formula; symmetry; theory; remark; result
VNbTa4N6; #174; rMS-RPBEl; -; "unit cell volume 133.2 Å³; number of formula units Z 1; volume per atom 11.10 Å³"
GeO2; I41/amd; PBE+D3(BJ); -; "cell volume 128.9 Å³; number of formula units Z 4"
Al6CoIr5; #65; DFT-PBE; -; "volume of the unit cell (24 atoms) 322.4 Å³; volume per atom 13.43 Å³"
double perovskite BiNaCs2F6; -; DFT (r2SCAN); -; unit cell volume (Z = 4) 767.6 Å³
TaZr3C4; #221; PET-OMat-S (machine-learned potential); -; "volume of the unit cell (Z = 1) 100.1 Å³; volume per atom 12.51 Å³"
Al8Fe4La; #1; DFT (r2SCAN); -; "unit cell volume (Z = 2) 400.7 Å³; volume per atom 15.41 Å³"
AuLaN; #129; DFT-PBEsol; -; unit cell volume (6 atoms) 106.4 Å³
Cd3ZnSe4; Pm; DFT (r2SCAN); -; "conventional cell volume 218.1 Å³; number of atoms in the cell 8; volume per atom 27.27 Å³"
CsCl-type cobalt aluminide; -; DFT-PBEsol; -; "volume of the unit cell 22.68 Å³; number of atoms in the cell 2; volume per atom 11.34 Å³"
ordered Zr0.75Ti0.25O2; #115; rigid-ion Morse (force field); doubtful; cell volume (12 atoms) 129.5 Å³
TaLaCa2O6; #4; DFT (r2SCAN); -; volume of the unit cell (Z = 2) 272.6 Å³
HgRbBr3; #62; r²SCAN+rVV10; -; volume of the unit cell (20 atoms) 664.2 Å³
Sn3S2Se; P-3m1; DFT-PBEsol; -; "volume of the unit cell 147.2 Å³; number of atoms in the cell 6"
In6AgZnAu4Y4Ca2; #44; DFT (r2SCAN); -; "cell volume 823.4 Å³; number of atoms in the cell 36"
Ga7Ge2Sb9H2; #38; DFT (r2SCAN); -; "conventional cell volume 1111 Å³; number of atoms in the cell 40"
PtHfS4; #156; r²SCAN+rVV10; -; "volume of the unit cell 125.9 Å³; number of atoms in the cell 6"